At the r2SCAN meta-GGA level, CoNi4 (I4/m) (+1.5% shear strain between [110] and [001]) shows a DOS near EF (about ±0.2 eV) of 1.146 states/eV per atom, a DOS spin polarization near EF of -75.44 %, a maximum spin magnetic moment on a single atom of 2.000 Bohr magnetons, an energy relative to the unstrained structure of 1.070 meV atom⁻¹ and a shear stress of 2.212 GPa. At the optB86b-vdW level, a (11-20)-oriented Au2 Ca1 Sn2 Sr1 surface (P-3m1, #164) (film thickness 9.6 Å) shows a DOS near EF (about ±0.2 eV) of 0.456 states/eV per atom. At the AM05 level, TaP (Pnma) shows a DOS near EF (about ±0.2 eV) of 0.302 states/eV per atom. According to r2SCAN meta-GGA, Pb2 Pt1 (I4/mcm, #140) has a DOS near EF (about ±0.2 eV) of 0.486 states/eV per atom. At the r2SCAN+D3(BJ) level, HgF (Fm-3m) shows a DOS near EF (about ±0.2 eV) of 0.429 states/eV per atom, an avg. Fermi velocity vF of 5.867 10⁵ m/s and a relative energy E_rel (reference: I4/mmm structure) of 419.6 meV atom⁻¹. At the DFT-LDA level, C1 Ge3 Si2 (Cm, #8) shows a DOS near EF (about ±0.2 eV) of 0.077 states/eV per atom. According to vdW-DF3-opt2, Cu2 Mg1 Sc1 (P4/mmm, #123) has a DOS near EF (about ±0.2 eV) of 0.560 states/eV per atom and an avg. Fermi velocity vF of 5.583 10⁵ m/s. At the HSE06 hybrid DFT level, Ti1 V1 W1 (P4/nmm, #129) shows a DOS near EF (about ±0.2 eV) of 1.064 states/eV per atom.